Calculated properties

* tetragonal LiPaN2 in No. 141: r2SCAN meta-GGA valence-band hole effective mass within the ab plane 0.62 m_e, m_h* along c 1.6 m_e